r2SCAN meta-GGA run on CaRh3GaSi [P-6m2] finished: absorption of a small sphere in water (400 to 700 nm) = 23 μm²/μm³, absorption of a small sphere in water (700 to 1350 nm) = 4.3 μm²/μm³
r2SCAN meta-GGA run on Ba2Zr2O5 [#74] finished: absorption of a small sphere in water (400 to 700 nm) = 5.6 μm²/μm³, absorption of a small sphere in water (700 to 1350 nm) = 6.0 μm²/μm³
r2SCAN meta-GGA run on Zr5Ru4Pd [#123] finished: absorption of a small sphere in water (400 to 700 nm) = 12 μm²/μm³, absorption of a small sphere in water (700 to 1350 nm) = 5.0 μm²/μm³
r2SCAN meta-GGA run on La4CoCu [#11] finished: absorption of a small sphere in water (400 to 700 nm) = 18 μm²/μm³, absorption of a small sphere in water (700 to 1350 nm) = 4.5 μm²/μm³
r2SCAN meta-GGA run on BaPtSi3 [#107] finished: absorption of a small sphere in water (400 to 700 nm) = 15 μm²/μm³, absorption of a small sphere in water (700 to 1350 nm) = 5.4 μm²/μm³
r2SCAN meta-GGA run on TiRhSi [#11] finished: absorption of a small sphere in water (400 to 700 nm) = 13 μm²/μm³, absorption of a small sphere in water (700 to 1350 nm) = 3.9 μm²/μm³
r2SCAN meta-GGA run on Ca4AgAu5 [P4/mmm] finished: absorption of a small sphere in water (400 to 700 nm) = 32 μm²/μm³, absorption of a small sphere in water (700 to 1350 nm) = 6.8 μm²/μm³
r2SCAN meta-GGA run on Li4ZnAl3 [P-4m2] finished: absorption of a small sphere in water (400 to 700 nm) = 7.4 μm²/μm³, absorption of a small sphere in water (700 to 1350 nm) = 10 μm²/μm³
r2SCAN meta-GGA run on YRuAl [#62] finished: absorption of a small sphere in water (400 to 700 nm) = 13 μm²/μm³, absorption of a small sphere in water (700 to 1350 nm) = 4.1 μm²/μm³
r2SCAN meta-GGA run on Co2AlB2 [P4/mbm] finished: absorption of a small sphere in water (400 to 700 nm) = 17 μm²/μm³, absorption of a small sphere in water (700 to 1350 nm) = 6.7 μm²/μm³
r2SCAN+rVV10 run on BaLa2CuS4 [#63] finished: absorption of a small sphere in water (400 to 700 nm) = 3.7 μm²/μm³, absorption of a small sphere in water (700 to 1350 nm) = 12 μm²/μm³
r2SCAN meta-GGA run on CaMg2Rh2 [P4/mbm] finished: absorption of a small sphere in water (400 to 700 nm) = 19 μm²/μm³, absorption of a small sphere in water (700 to 1350 nm) = 7.1 μm²/μm³
r2SCAN meta-GGA run on Sc3IrIn2Al3 [#189] finished: absorption of a small sphere in water (400 to 700 nm) = 15 μm²/μm³, absorption of a small sphere in water (700 to 1350 nm) = 5.6 μm²/μm³
r2SCAN meta-GGA run on Ca2Cu4AsP3 [P-4m2] finished: absorption of a small sphere in water (400 to 700 nm) = 16 μm²/μm³, absorption of a small sphere in water (700 to 1350 nm) = 6.7 μm²/μm³
r2SCAN meta-GGA run on RhGe2 [C2/m] finished: absorption of a small sphere in water (400 to 700 nm) = 10 μm²/μm³, absorption of a small sphere in water (700 to 1350 nm) = 4.4 μm²/μm³
r2SCAN meta-GGA run on MnFe6Ga [#187] finished: absorption of a small sphere in water (400 to 700 nm) = 12 μm²/μm³, absorption of a small sphere in water (700 to 1350 nm) = 4.3 μm²/μm³